With PET-OMat-S (machine-learned potential), we obtain for Mo$_{2}$NiRh [Pmm2, #25] an incompressibility of 243 GPa.
Calculations on a cubic MgAl$_{2}$O$_{4}$ (111)/palmierite-type Sr$_{3}$V$_{2}$O$_{8}$ (0001) junction with r2SCAN+rVV10 with HSE06 band edges yield an E$_{v}$(MgAl$_{2}$O$_{4}$) - E$_{v}$(Sr$_{3}$V$_{2}$O$_{8}$) of 1.12 eV and an E$_{c}$(MgAl$_{2}$O$_{4}$) - E$_{c}$(Sr$_{3}$V$_{2}$O$_{8}$) of 3.16 eV.
Calculations on Ba$_{3}$In$_{2}$P$_{4}$ [C2/c, #15] (at T = 300 K) with r2SCAN+rVV10 yield a size of cubic forces relative to harmonic forces in per cent for classical thermal motion of 20, a % of heat-carrying phonon scattering from 4ph processes of 12 and a tunnelling contribution as a percentage of thermal conductivity of 8.
Calculations on BeCu$_{2}$TiTe$_{4}$ [I-4, #82] with HSE06 yield a calculated minimum direct band gap of 1.550 eV.
With r²SCAN, we obtain for Fe$_{3}$Cr$_{12}$S$_{20}$ [P-1, #2] a net magnetic moment μ of 0.7 μB per atom.
Calculations on Zr$_{2}$NiP [P2$_{1}$/m, #11] with the RPA on formation and cohesion (on r2SCAN's orbitals) yield a RPA atomization energy per atom of 5.91 eV per atom.
Calculations on Sb-121 Moessbauer spectrometry of Tl$_{3}$CeSb$_{3}$Se$_{8}$ [R-3m, #166] with r2SCAN+rVV10 yield a chemical isomer shift of antimony with respect to InSb of -7.73 mm/s, an eQV_zz(Sb) of -1.11 mm/s, a Sb-site V$_{zz}$ of 2.53 ×10²¹ V/m² and a Sb quadrupolar asymmetry parameter η$_{Q}$ of 0.31.
With r²SCAN, we obtain for AgPt4Se8 [F-43m] (remark: metallic, and in good metals electrons carry most of the heat) a B/G of 2.93, a speed of longitudinal sound waves of 3.35 km/s, a shear wave velocity of 1.62 km/s, an average elastic wave velocity v$_{m}$ of 1.82 km/s, a θ$_{D}$ of 190 K and a minimal lattice thermal conductivity (k$_{min}$) of 0.45 W/m-K.
Calculations on Mg$_{2}$Be$_{3}$(PO$_{4}$)$_{3}$(OH)·6H$_{2}$O [P6$_{3}$, #173] with r²SCAN yield a modulus of rigidity of 39.2 GPa, a modulus of elasticity of 96.9 GPa, a Poisson ratio of 0.23, a density of 2.34 g/cm3, a bulk modulus of 60.9 GPa and a universal elastic anisotropy index of 0.17.
Calculations on a (-112)-oriented surface of Sc$_{11}$Nb$_{3}$O$_{24}$ [P1, #1] with r²SCAN yield a cation-site CO adsorption energy of -0.44 eV.
With r²SCAN, we obtain for VPd6Ag [P4/mmm] a V 3d orbital occupancy per atom of 3.6, a V 3d-band center vs. E$_{F}$ (occupied states) of -2.08 eV, a Pd 4d orbital occupancy per atom of 9.3, a Pd 4d-band center vs. E$_{F}$ (occupied states) of -2.70 eV, an Ag 4d orbital occupancy per atom of 9.8 and an Ag 4d-band center vs. E$_{F}$ (occupied states) of -4.24 eV.
With r2SCAN+rVV10, we obtain for Ba$_{2}$ZnThTe$_{5}$ [Cmc2$_{1}$, #36] a formation energy of -1.5 eV per atom.